DFT results

K2SeSO8 in P1; DFT (r2SCAN); highest zone-centre vibration of the computed cell 1282 cm⁻¹; energy of mixing from KSO4 and KSeO4 in the P-1 structure 2.583 meV/atom
monoclinic Ba2SrPbS4 (barium strontium lead sulfide) in No. 10; DFT (r2SCAN); highest zone-centre vibration of the computed cell 237.1 cm⁻¹
monoclinic InSe (indium selenide) in No. 12; r2SCAN+D3(BJ); highest zone-centre vibration of the computed cell 233.1 cm⁻¹
monoclinic ZnGa2SiAs3P in No. 8; hybrid DFT (HSE06); highest zone-centre vibration of the computed cell 453.9 cm⁻¹; energy of mixing from ZnGa2SiAs4 and ZnGa2SiP4 in the I-42m structure 3.970 meV/atom
LiGaSe2 in I-42d; r2SCAN+D4; highest zone-centre vibration of the computed cell 350.6 cm⁻¹